Simulation summary

r²SCAN+rVV10 predicts that glassy Si0.86Zr0.14O0.69N0.88 (remark: a learned potential made the glass) has a mass density of 3.17 g/cc.

PET-OMat-S (machine-learned potential) predicts that the zinc tin telluride Zn3SnTe4 [I-42m] has an atomic volume of 33 Å³ per atom.

hybrid DFT (HSE06) gives C4H3KN2O4 [C2/c] a calculated smallest valence-to-conduction band separation at the same k-point of 4.12 eV and a calculated band gap with SOC of 4.08 eV.

DFT (r2SCAN) gives the silver palladium rhodium oxide AgPdRhO4 [Imma] (at 600 K) a lattice contribution to the thermal conductivity of 3.4 W/(m K), a κ_lat without phonon-isotope scattering of 3.4 W/(m K), a κL at 100 nm grain size of 2.9 W/(m K), a thermal diffusivity α (lattice only) of 1.1 mm²/s, a ρc_v of 3.13 MJ/(m³ K) and a specific-heat-weighted anharmonic phonon linewidth in percent of frequency of 3.1.

DFT (r2SCAN) gives the (10-10) facet of lanthanum ruthenium phosphide La5Ru19P12 [P-62m] (top layer LaRu3P2, then Ru and, on the other side, top layer Ru, then P) a mean surface energy γ of 1.79 J m⁻² and a mean direction-averaged surface stress (tensile positive) of 1.7 N/m.

DFT (r2SCAN) predicts that the Ti-Ta compound TiTa7 [P4/mmm] (+1% uniaxial strain along [001]) has a DOS within ~0.2 eV of EF of 1.460 states/eV per atom, an E(ε) − E(0) of 0.791 meV atom⁻¹ and a uniaxial stress (+ tensile, − compressive) of 1.300 GPa.

DFT (r2SCAN) predicts that the La-In-Ga compound La8InGa2 [Immm] has a PDOS(EF) of lanthanum 5d orbitals per eV per atom of La of 0.96, a PDOS(EF) of lanthanum 4f orbitals per eV per atom of La of 0.12, a PDOS(EF) of indium 5s orbitals per eV per atom of In of 0.023, a PDOS(EF) of indium 5p orbitals per eV per atom of In of 0.42, a PDOS(EF) of gallium 4s orbitals per eV per atom of Ga of 0.030 and a PDOS(EF) of gallium 4p orbitals per eV per atom of Ga of 0.36.

DFT-PBEsol predicts that the (010) facet of alumina (Al2O3) [C2/c] (8.6 Å film) has a surface electron affinity (EA) of 3.6 eV. When Al2O3 (phase not stated) is measured, the surface electron affinity is 1.35 eV.

r²SCAN + SOC predicts that CdP2 [Pna21] has an undoped Seebeck coefficient at 900 K in the density-of-states scattering model of -260 μV K⁻¹.

DFT (r2SCAN) predicts that CoAg3Al6 [P3m1] has a closest Co–Al contact distance of 2.36 Å and a closest Ag–Al contact distance of 2.53 Å.

MACE-MPA-0+D3(BJ) (machine-learned potential) predicts that R-Nb2O5 [C2/m] (+2% biaxial strain in the (010) plane, other dimensions held) has an E(ε) − E(0) of 10.43 meV atom⁻¹ and an average in-plane stress (σxx + σyy)/2 (tensile > 0) of 5.380 GPa.

hybrid DFT (HSE06) predicts that C24H26N4O4 [P-1] has a calculated smallest valence-to-conduction band separation at the same k-point of 3.34 eV and a calculated band gap with SOC of 3.33 eV.

r²SCAN+rVV10 predicts that Al(001) on ZrO2(001) (baddeleyite structure) (remark: this method failed its lab check) has a separation work of 1.31 J m⁻², an adhesion work (no more than twice the surface energy of the metal) of 1.31 J m⁻² and a contact angle θ of 85 °.

DFT (r2SCAN) gives the Ti-Cu-Zn compound Ti3CuZn2 [P4/mmm] a plasma frequency of 4.47 eV, an rms band velocity at the Fermi level of 4.51 ×10⁵ m/s, a product of electrical resistivity ρ and carrier mean free path λ of 11.6 ×10⁻¹⁶ Ω m², a plasma frequency along the direction where it is lowest of 3.61 eV, a maximum plasma frequency of 4.84 eV and a ρλ product along the best axis of 9.67 ×10⁻¹⁶ Ω m².

PBEsol+D3 predicts that the (001) surface of HgSe [Pmmn] (12.8 Å film) has a calculated band gap Eg of 0.0 eV. When bulk HgSe (F-43m) is measured, the band gap is 0.0 eV (zero-gap material).

DFT (r2SCAN) gives the thorium germanide Th3Ge2 [P4/mbm] (remark: metallic, and in good metals electrons carry most of the heat) a Pugh's ductility index (B/G) of 1.84, a vl of 3.77 km/s, a vt of 2.11 km/s, a mean sound velocity vm of 2.35 km/s, a ΘD of 235 K and an amorphous limit of the lattice thermal conductivity of 0.50 W/(m K).

DFT (r2SCAN) gives the zirconium ruthenium boride ZrRuB4 [Pbam] an average imaginary part of the interband relative permittivity (800–2500 nm) of 35.

DFT-PBEsol gives the yttrium scandium thallium telluride YScTl2Te4 [P2/m] a Voigt–Reuss–Hill shear modulus of 22.42 GPa, a modulus of elasticity (Hill average) of 56.03 GPa, a Poisson's ratio (Hill) of 0.250, a speed of sound (longitudinal, polycrystalline) of 3.115 km/s, an aggregate shear-wave velocity VS of 1.799 km/s and a Debye temperature from elastic constants of 188.2 K.

HSE06 + SOC gives holes in LiCl·H2O [Cmcm] a Seebeck coefficient (1e+18 cm⁻³ doping, 600 K) of 834 μV K⁻¹, a Seebeck coefficient (1e+19 cm⁻³ doping, 600 K) of 636 μV K⁻¹, a Seebeck coefficient (1e+20 cm⁻³ doping, 600 K) of 438 μV K⁻¹ and a Seebeck coefficient (1e+21 cm⁻³ doping, 600 K) of 244 μV K⁻¹.

DFT (r2SCAN) predicts that Sc2HfSe4 [C2/m] has a solar absorptance αs (opaque) of 64 %, a visible light transmittance of a 10 nm film of 73 %, a spectral width of the indefinite-permittivity range of 0.00 eV and an average imaginary part of the interband relative permittivity (800–2500 nm) of 18.

r²SCAN+rVV10 gives P21/c La2Si2O7(011) on I-42m Ag2ZnSnS4(001) an ideal work of separation (W_sep) of 0.96 J m⁻², a minimum distance across the interface d_min of 2.31 Å and an interface dipole potential of -2.03 eV.

DFT (r2SCAN) predicts that the 197Au Mössbauer spectrum of PdAg2Au [F-43m] has a ΔEQ(Au) of 0.00 mm/s.

DFT (r2SCAN) predicts that Si-wadeite (potassium tetrasilicate) has a basal-plane hole effective mass of 4.1 m_0 and a hole effective mass along [001] of 1.6 m_0.

r²SCAN+rVV10 predicts that Pnma YScO3(001)/Fm-3m Ag(110) (remark: an idealized interface; this method failed its lab check) has an ion-clamped inverse interfacial capacitance Ci⁻¹ of 1.1 m²/F and an excess equivalent oxide thickness Δteq at fixed ionic positions of 0.4 Å.

DFT-PBEsol predicts that the potassium indium iodide KIn4I5 [I4/m] has a directional harmonic mean hole mass ⟨1/mh*⟩⁻¹ of 0.414 m_0, a Voigt–Reuss–Hill shear modulus of 6.64 GPa, a modulus of elasticity (Hill average) of 17.61 GPa, an elastic tensor component C11 of 36.82 GPa and an elastic tensor component C12 of 9.95 GPa.

DFT (r2SCAN) gives the Li-Ac-In-Pb compound Li3Ac2InPb4 [P-4m2] a reflectance at 450 nm of 57 %, a reflectance at 550 nm of 56 %, a reflectance at 633 nm of 51 % and a reflectance at 650 nm of 50 %.

hybrid DFT (HSE06) predicts that a random alloy of Bi2Te2Se0.733S0.267 [R-3m] has a calculated band gap Eg of 0.7 eV.

hybrid DFT (HSE06) gives F on O's site in Cu2WO4 [P-1] (site 2i at 0.49 0.45 0.66) a (1+/0) thermodynamic transition level above the valence band edge of 1.19 eV, a (1+/0) thermodynamic transition level below the conduction band edge of 1.15 eV, a (0/1−) thermodynamic transition level above the valence band edge of 1.93 eV and a (0/1−) thermodynamic transition level below the conduction band edge of 0.41 eV.

r²SCAN+rVV10 gives HfS2 [R-3m] (at 300 K) a median velocity of phonons carrying heat along the worst-conducting direction of 1.4 km/s and a κ-weighted median phonon lifetime for transport along the least conductive direction of 51 ps.

DFT (r2SCAN) gives Y5Co2Ag2 [P-1] an atomic volume of 24 Å³ per atom.

PET-OMat-S (machine-learned potential) predicts that Ti4AsSiN2 [P-6m2] has an elastic tensor component C44 of 129.9 GPa, a Poisson's ratio (Hill) of 0.296, a speed of sound (longitudinal, polycrystalline) of 7.290 km/s, an aggregate shear-wave velocity VS of 3.923 km/s and a Debye temperature from elastic constants of 558.6 K.

r²SCAN+rVV10 predicts that the rock-salt tin antimonide (110) surface (top layer SnSb, then SnSb) has a WF of 4.5 eV.